Simulation summary

According to r2SCAN meta-GGA, Sc5Ta in Amm2 has a 11 component of the elastic stiffness tensor in Voigt notation of 126 GPa, a 12 component of the elastic stiffness tensor in Voigt notation of 34.7 GPa, a 13 component of the elastic stiffness tensor in Voigt notation of 47.7 GPa, a 22 component of the elastic stiffness tensor in Voigt notation of 134 GPa, a 23 component of the elastic stiffness tensor in Voigt notation of 48.2 GPa and a 33 component of the elastic stiffness tensor in Voigt notation of 114 GPa. At the r2SCAN meta-GGA level, Fe3MnS4 in P-43m, cubic shows a 11 component of the elastic stiffness tensor in Voigt notation of 73.6 GPa, a 12 component of the elastic stiffness tensor in Voigt notation of 18.2 GPa and a 44 component of the elastic stiffness tensor in Voigt notation of 18.8 GPa. At the r2SCAN meta-GGA level, GaTi6C3 in P2_1/m, monoclinic shows a 11 component of the elastic stiffness tensor in Voigt notation of 234 GPa, a 12 component of the elastic stiffness tensor in Voigt notation of 87.4 GPa, a 13 component of the elastic stiffness tensor in Voigt notation of 129 GPa, a 22 component of the elastic stiffness tensor in Voigt notation of 344 GPa, a 23 component of the elastic stiffness tensor in Voigt notation of 73.6 GPa and a 33 component of the elastic stiffness tensor in Voigt notation of 237 GPa. According to r2SCAN meta-GGA, Pd2TiZr in P2_1/m, monoclinic has a 44 component of the elastic stiffness tensor in Voigt notation of 60.5 GPa, a 55 component of the elastic stiffness tensor in Voigt notation of 54.1 GPa, a 66 component of the elastic stiffness tensor in Voigt notation of 41.8 GPa, a 15 component of the elastic stiffness tensor in Voigt notation of 21.3 GPa, a 25 component of the elastic stiffness tensor in Voigt notation of 13.3 GPa and a 35 component of the elastic stiffness tensor in Voigt notation of -32.1 GPa. At the r2SCAN meta-GGA level, Ag4Sc3 in I4/mmm, tetragonal shows a 11 component of the elastic stiffness tensor in Voigt notation of 115 GPa, a 12 component of the elastic stiffness tensor in Voigt notation of 79.3 GPa, a 13 component of the elastic stiffness tensor in Voigt notation of 66.3 GPa, a 33 component of the elastic stiffness tensor in Voigt notation of 137 GPa, a 44 component of the elastic stiffness tensor in Voigt notation of 51.3 GPa and a 66 component of the elastic stiffness tensor in Voigt notation of 74.7 GPa. According to r2SCAN meta-GGA, AlZrSc2C in P4/mmm, tetragonal has a 11 component of the elastic stiffness tensor in Voigt notation of 253 GPa, a 12 component of the elastic stiffness tensor in Voigt notation of 42.5 GPa, a 13 component of the elastic stiffness tensor in Voigt notation of 45.8 GPa, a 33 component of the elastic stiffness tensor in Voigt notation of 296 GPa, a 44 component of the elastic stiffness tensor in Voigt notation of 87.2 GPa and a 66 component of the elastic stiffness tensor in Voigt notation of 87.6 GPa. At the r2SCAN+U level, CsFeBP2O9H in P2_1/c, monoclinic shows a 11 component of the elastic stiffness tensor in Voigt notation of 92.9 GPa, a 12 component of the elastic stiffness tensor in Voigt notation of 24.5 GPa, a 13 component of the elastic stiffness tensor in Voigt notation of 41.7 GPa, a 22 component of the elastic stiffness tensor in Voigt notation of 63.4 GPa, a 23 component of the elastic stiffness tensor in Voigt notation of 35.6 GPa and a 33 component of the elastic stiffness tensor in Voigt notation of 130 GPa. According to r2SCAN meta-GGA, TiV5C4 in C2/m has a 44 component of the elastic stiffness tensor in Voigt notation of 150 GPa, a 55 component of the elastic stiffness tensor in Voigt notation of 59.7 GPa, a 66 component of the elastic stiffness tensor in Voigt notation of 126 GPa, a 15 component of the elastic stiffness tensor in Voigt notation of -35.4 GPa and a 35 component of the elastic stiffness tensor in Voigt notation of 6.9 GPa. At the r2SCAN meta-GGA level, Ti2Mg3O7 in Cmc2_1, orthorhombic shows a 11 component of the elastic stiffness tensor in Voigt notation of 311 GPa, a 12 component of the elastic stiffness tensor in Voigt notation of 91.1 GPa, a 13 component of the elastic stiffness tensor in Voigt notation of 115 GPa, a 22 component of the elastic stiffness tensor in Voigt notation of 286 GPa, a 23 component of the elastic stiffness tensor in Voigt notation of 101 GPa and a 33 component of the elastic stiffness tensor in Voigt notation of 326 GPa. According to r2SCAN meta-GGA, RuCoCr2 in Immm, orthorhombic has a 44 component of the elastic stiffness tensor in Voigt notation of 64.3 GPa, a 55 component of the elastic stiffness tensor in Voigt notation of 116 GPa and a 66 component of the elastic stiffness tensor in Voigt notation of 126 GPa. According to r2SCAN meta-GGA, CaBa in P4/nmm, tetragonal has a 11 component of the elastic stiffness tensor in Voigt notation of 17.6 GPa, a 12 component of the elastic stiffness tensor in Voigt notation of 6.2 GPa, a 13 component of the elastic stiffness tensor in Voigt notation of 9.8 GPa, a 33 component of the elastic stiffness tensor in Voigt notation of 12.3 GPa, a 44 component of the elastic stiffness tensor in Voigt notation of 10.7 GPa and a 66 component of the elastic stiffness tensor in Voigt notation of 10.4 GPa. According to r2SCAN meta-GGA, In2AuY3 in P4/mmm, tetragonal has a 11 component of the elastic stiffness tensor in Voigt notation of 102 GPa, a 12 component of the elastic stiffness tensor in Voigt notation of 45.0 GPa, a 13 component of the elastic stiffness tensor in Voigt notation of 60.8 GPa, a 33 component of the elastic stiffness tensor in Voigt notation of 92.2 GPa, a 44 component of the elastic stiffness tensor in Voigt notation of 43.6 GPa and a 66 component of the elastic stiffness tensor in Voigt notation of 42.4 GPa. According to r2SCAN meta-GGA, ZnRh2 in Cm, monoclinic has a 46 component of the elastic stiffness tensor in Voigt notation of 10.6 GPa. At the r2SCAN+rVV10 level, C10H4I2O3 in P-1 shows a 45 component of the elastic stiffness tensor in Voigt notation of -1.1 GPa, a 46 component of the elastic stiffness tensor in Voigt notation of -1.3 GPa and a 56 component of the elastic stiffness tensor in Voigt notation of 2.1 GPa. At the r2SCAN meta-GGA level, In2PdSc6 in P-62m, hexagonal shows a 11 component of the elastic stiffness tensor in Voigt notation of 120 GPa, a 12 component of the elastic stiffness tensor in Voigt notation of 54.4 GPa, a 13 component of the elastic stiffness tensor in Voigt notation of 51.7 GPa, a 33 component of the elastic stiffness tensor in Voigt notation of 104 GPa and a 44 component of the elastic stiffness tensor in Voigt notation of 47.3 GPa. According to r2SCAN+rVV10, SOCl2 in P21/c has a 44 component of the elastic stiffness tensor in Voigt notation of 6.4 GPa, a 55 component of the elastic stiffness tensor in Voigt notation of 4.1 GPa, a 66 component of the elastic stiffness tensor in Voigt notation of 7.7 GPa, a 15 component of the elastic stiffness tensor in Voigt notation of 1.6 GPa, a 25 component of the elastic stiffness tensor in Voigt notation of -1.4 GPa and a 35 component of the elastic stiffness tensor in Voigt notation of -1.0 GPa.